Calculations on La8GaGe5 [I-4, no. 82] with r²SCAN yield a m(Ga) of 0.13 Bohr magnetons.

Calculations on CuC10N2H6I4Cl2 [P-1] with r2SCAN+rVV10 yield a m(Cu) of 0.58 Bohr magnetons, a m(N) of 0.05 Bohr magnetons and a m(Cl) of 0.10 Bohr magnetons.